DFT results

Within LDA, PbHgSeTe in R3m is found to have a hole effective mass (harmonic mean over directions) of 0.544 m₀.
Ca2PCl in R-3m was studied in PBEsol, where its hole effective mass (harmonic mean over directions) equals 0.692 m₀, its G_VRH equals 23.74 GPa, its aggregate Young's modulus Y (VRH) equals 59.19 GPa, its second-order elastic constant C11 equals 81.05 GPa and its second-order elastic constant C12 equals 25.22 GPa.
Pb2SnSSe2 in I4mm was studied in LAK, where its hole effective mass (harmonic mean over directions) equals 0.178 m₀.
tetragonal TiSiC2 in #115 (-2% biaxial strain in the (110) plane) was studied in PBEsol, where its hole effective mass (harmonic mean over directions) equals 1.143 m₀, its G_VRH equals 56.95 GPa, its aggregate Young's modulus Y (VRH) equals 156.0 GPa, its strain energy equals 5.606 meV/atom and its avg. in-plane stress (+ = tension) equals -3.888 GPa.
Within r2SCAN, half-Heusler TaFeSb in #216 is found to have a hole effective mass (harmonic mean over directions) of 0.922 m₀.
Within PBEsol, monoclinic aluminum niobate (-0.5% uniaxial strain along [001]) (remark: doubtful) is found to have a hole effective mass (harmonic mean over directions) of 2.888 m₀.
Within PBEsol, rhombohedral HfSiC2 in #160 (+1% uniaxial strain along [0001]) (remark: doubtful) is found to have a hole effective mass (harmonic mean over directions) of 1.246 m₀.
CuAu-ordered In0.5Ga0.5P in #115 (+2% biaxial strain in the (001) plane) was studied in PBE, where its hole effective mass (harmonic mean over directions) equals 0.172 m₀.
cubic HgAl2S4 in #227 was studied in PBEsol+D3, where its hole effective mass (harmonic mean over directions) equals 0.287 m₀.
Within PBEsol, half-Heusler TiNiGe in F-43m is found to have a hole effective mass (harmonic mean over directions) of 0.878 m₀, a G_VRH of 90.40 GPa, an aggregate Young's modulus Y (VRH) of 228.2 GPa, a second-order elastic constant C11 of 263.9 GPa and a second-order elastic constant C12 of 108.2 GPa.
monoclinic ordered AlIn0.5Ga1.5As2N in #8 was studied in PBE, where its hole effective mass (harmonic mean over directions) equals 0.495 m₀.
Within PBEsol, CuAu-ordered GaAlAs2 in P-4m2 (+1.6% uniaxial strain along [001]) is found to have a hole effective mass (harmonic mean over directions) of 0.144 m₀, a G_VRH of 41.03 GPa, an aggregate Young's modulus Y (VRH) of 102.7 GPa, a second-order elastic constant C11 of 133.3 GPa and a second-order elastic constant C12 of 24.46 GPa.
Within rVV10, SnZnO2 in P21/m (remark: doubtful) is found to have a hole effective mass (harmonic mean over directions) of 1.052 m₀.
Within PBEsol, trigonal ordered In0.5Al0.5P in #156 (-0.8% biaxial strain in the (0001) plane) is found to have a hole effective mass (harmonic mean over directions) of 0.295 m₀, a G_VRH of 37.06 GPa, an aggregate Young's modulus Y (VRH) of 96.18 GPa, a second-order elastic constant C11 of 132.8 GPa and a second-order elastic constant C12 of 57.56 GPa.
Within LDA, O3-sodium cobalt oxide in #166 (+0.5% biaxial strain in the (0001) plane) (remark: doubtful) is found to have a hole effective mass (harmonic mean over directions) of 4.755 m₀.
Within r2SCAN, wurtzite AlN in P63mc (+2% biaxial strain in the (0001) plane, other dimensions held) is found to have a hole effective mass (harmonic mean over directions) of 0.664 m₀, a strain energy of 13.28 meV/atom and an avg. in-plane stress (+ = tension) of 10.12 GPa.